rVV10 gives the (100) surface of Ag2Al2SSe3 (C2) (10.8 Å film) a computed minimum direct band gap of 1.565 eV.
r2SCAN+rVV10 predicts that triclinic Se2F (P1) (300 K) has a lattice component of thermal conductivity (κ_l) of 0.60 W/m·K, an isotopically pure lattice thermal conductivity of 0.60 W/m·K, a lattice contribution to the thermal conductivity with 100 nm grains of 0.55 W/m·K, a lattice thermal diffusivity of 0.35 mm²/s, a volumetric heat capacity at constant volume of 1.73 MJ/(m³ K) and an anharmonic phonon linewidth as a percentage of phonon frequency (weighted by heat capacity) of 5.3.
r2SCAN shifted to the HSE06 gap gives triclinic MnGa2TeS3 (P1) an optical absorption edge at 1 μm⁻¹ (direct transitions only) of 2.99 eV, a computed offset of the absorption onset above the band gap of 0.06 eV, an optical absorption edge at 10 μm⁻¹ (direct transitions only) of 3.29 eV, a coefficient of direct absorption for 589 nm light of 0.00 per μm and an ideal solar cell efficiency η (thickness L = 0.5 μm, direct absorption) of 4.7 %.
r2SCAN+rVV10 gives orthorhombic Y2InBi (Cmcm) a modulus of rigidity (G) of 34.4 GPa, a Young's modulus of elasticity of 86.7 GPa, a negative ratio of transverse to axial strain of 0.26, a ρ_calc of 7.01 g/cm³, a bulk modulus −V(∂P/∂V) of 59.9 GPa and an elastic anisotropy index Aᵁ of 1.0.
HSE06+BSE predicts that cubic Rb3IrH6 (Fm-3m) (at 3 GPa) has an optical reflectance for 589 nm light of 10.98 % and a n(589 nm) of 1.991.
r2SCAN meta-GGA gives Y2MnCuC (P4/mmm) a B_0 of 92 GPa.
r2SCAN+rVV10 predicts that cubic AlAs (110) on a monoclinic Cu2SiSe3 (010) substrate, coincidence cell 2 has an ideal work of separation (W_sep) of 0.658 J/m2, a d_min (film–substrate) of 2.29 Å and an interface dipole barrier of -0.285 eV.
DFT (PBEsol) predicts that triclinic manganese thiochromite (P-1) has a net spin moment of 0.0 μ_B/atom. Experiment gives MnCr2S4 (spinel, Fd-3m) a saturation moment per atom of 0.186 μB (low temperature, canted Mn sublattice).